First-principles data

compound  space group  functional  result
matlockite-type strontium fluoroiodide  -  r2SCAN+rVV10  unit cell volume (Z = 2) 158.3 Å³
AgHf₂  I4/mmm  optB88-vdW  cell volume 122.8 Å³; number of formula units Z 2
PtSi₆₄  R-3m  r2SCAN  conventional cell volume (hexagonal axes) 3914 Å³; number of formula units Z 3
PSSe₂Zn  P-1  HSE06  volume of the conventional unit cell 266.7 Å³; number of formula units Z 2; volume per atom 26.67 Å³
MgCdZnSe3  P3m1  MACE-MPA-0 (machine-learned potential)  unit cell volume 127.6 Å³; number of formula units Z 1
strontium nitride hydride (Sr₂NH)  Fd-3m  r2SCAN  unit cell volume 1264 Å³; number of formula units Z 16
CaNi2O4  P-1  r2SCAN+U  volume of the conventional unit cell 79.38 Å³; number of formula units Z 1; volume per atom 11.34 Å³
ThAl4C4  I4/m  r2SCAN  volume of the unit cell 225.0 Å³; number of formula units Z 2
Cu₁₇IrP₉  I-4m2  r2SCAN  cell volume 731.2 Å³; number of atoms in the cell 54
GeIn₂Li  Fm-3m  PBEsol  conventional cell volume 342.2 Å³; number of formula units Z 4
Cl₂FNa  P4/mmm  LAK  volume of the unit cell (4 atoms) 79.42 Å³
Li₄Mn₂Sb₃  Cmc2₁  r2SCAN  unit cell volume (36 atoms) 760.7 Å³; volume per atom 21.13 Å³
Al₈Pd₄Y  I4/mmm  r2SCAN  volume of the unit cell 416.8 Å³; number of formula units Z 2; volume per atom 16.03 Å³
BaSr2La4O9  R3  PBEsol  cell volume (hexagonal axes) 886.6 Å³; number of atoms in the cell 48
In₃P₂Sb  F222  vdW-DF-cx  conventional cell volume 698.7 Å³; number of formula units Z 4; volume per atom 29.11 Å³
MoSe₂Te₂W  P3m1  r2SCAN+rVV10  unit cell volume 138.5 Å³; number of atoms in the cell 6; volume per atom 23.08 Å³
BNO₁₂Ti₆  P-6  r2SCAN  unit cell volume 212.4 Å³; number of formula units Z 1; volume per atom 10.62 Å³
1T-titanium diselenide  P-3m1  optB88-vdW  volume of the conventional unit cell 67.13 Å³; number of formula units Z 1
AsBiRb₂Sn₂  P3m1  TM  unit cell volume (6 atoms) 217.5 Å³
Al₂PtTi  P4/mmm  PBEsol  conventional cell volume (Z = 1) 59.40 Å³
Ag3Ga2P3  P1  r2SCAN+rVV10  unit cell volume 1529 Å³; number of formula units Z 10
Ba₄Mn₃O₁₀  Cmce  HSE06  conventional cell volume 946.6 Å³; number of formula units Z 4
InGa2BSb4  R3m  PET-OMat-S (machine-learned potential)  cell volume (hexagonal axes, 24 atoms) 684.3 Å³
LaPd₂Zn  P6₃/mmc  MACE-MPA-0 (machine-learned potential)  unit cell volume 167.0 Å³; number of formula units Z 2; volume per atom 20.87 Å³
As₂GaIn₅Sb₄  C2  r2SCAN  cell volume 762.5 Å³; number of formula units Z 2
zinc telluride (ZnTe)  P4₂/mnm  SevenNet-0 (machine-learned potential)  unit cell volume 247.5 Å³; number of atoms in the cell 8
Ge₃H₃O₆Sc  R3m  r2SCAN  unit cell volume (hexagonal axes, 39 atoms) 549.5 Å³
LuScFe8B2  P6/mmm  r2SCAN  volume of the conventional unit cell 150.4 Å³; number of atoms in the cell 12
BaSr8  C2/m  r2SCAN  cell volume V 1020 Å³; number of formula units Z 2; volume per atom 56.66 Å³
As₂Cd₂Eu  P-3m1  MACE-MPA-0 (machine-learned potential)  volume of the conventional unit cell (Z = 1) 127.6 Å³; volume per atom 25.52 Å³
Ca₆Ir₂Y  C2/c  PBE  unit cell volume (Z = 4) 1117 Å³
AlBi₂In₃Sb₂  Fmm2  PBE  unit cell volume 948.9 Å³; number of formula units Z 4